Calculated properties

- cubic TiIrZnGa (110) surface (F-43m), 8.6 Å film: HSE theoretical band gap 0.00 eV
- Lu3CuO6 (P-1), +3% uniaxial strain along [100]: HSE theoretical band gap 2.03 eV
- orthorhombic MnO2 (Pnnm): HSE (remark: doubtful) theoretical band gap 1.82 eV; vs expt.: MnO2 (pyrolusite, P42/mnm): band gap = 0.25 eV
- AgGa3As2Se2 (P-4m2), -1.2% biaxial strain in the (110) plane: HSE theoretical band gap 0.90 eV
- monoclinic Sc2Co2Ge (C2/c): r²SCAN theoretical band gap 0.00 eV
- triclinic C12H14Br2N2O4Zn (P-1): HSE theoretical band gap 4.20 eV
- monoclinic Pd3Se4 (C2/m), -1.5% uniaxial strain along [100], other dimensions held: HSE theoretical band gap 0.00 eV
- monoclinic V6O5F19 (Cm): HSE theoretical band gap 3.57 eV
- monoclinic Rb2SrThSe4 (P2/m): HSE theoretical band gap 2.75 eV
- trigonal Nb3Mn5Co3Al (P3m1): HSE theoretical band gap 0.00 eV
- Ir4Si (Cmmm): r²SCAN theoretical band gap 0.00 eV
- monoclinic PtTa2Te5Se (Cm): HSE theoretical band gap 0.00 eV